## Sr3PO4N (Cc)
r2SCAN+U, at the ground state's structure results
estimated depth of Eu²⁺'s 5d level below the conduction band: 0.89 eV